With PBEsol, we obtain for BaCu$_{10}$La in Pmmm (wavelength: 555, thickness: 200) a yellowness b* of 0.0, a chroma C* of 3, a share of sunlight that a flat surface absorbs of 33 %, a transmittance of daylight through a film 200 nm thick of 0.00 %, a width of the hyperbolic range of photon energy of 0.00 eV and a contrast of the reflectance between polarisations at 555 nm of 12 points.